ZrCr2Sr3O9 (No. 5); r2SCAN+U; cell volume (Z = 2) 362.7 Å³; volume per atom 12.09 Å³
Hf8B3Te6 (No. 166); r2SCAN+rVV10; cell volume (hexagonal axes) 1077 Å³; number of atoms in the cell 51